a study of an altermagnet's splitting in HSE06 (with r²SCAN+U's k-mesh correction) predicts that Ca2Fe2O5 (Pnma) (remark: from a coarse k-mesh) has a mean altermagnetic splitting in HSE06 of 0.009 eV.
HSE06 gives the (112̄0) face of Sc₄Ru₂PdGa (R3̄m, #166) (11.4 Å thick layer) a theoretical band gap of 0.0 eV.
r²SCAN gives Y₂Mn₂Ga₂C (C2/m, #12) an elastic constant (C44) of 93.0 GPa, an elastic constant (C55) of 70.3 GPa, an elastic constant (C66) of 67.2 GPa, an elastic constant (C15) of 10.2 GPa, an elastic constant (C25) of -6.2 GPa and an elastic constant (C35) of 2.7 GPa.
r²SCAN+rVV10 with HSE06 band edges predicts that Rh(111) on top of orthorhombic perovskite-structured LaScO₃(100) has an electron barrier of 2.81 eV.